{"formula": "BaCu2As2", "sg": "I4/mmm, no. 139", "xc": "PBEsol", "cell volume [Å³]": 199.9, "number of formula units Z": 2}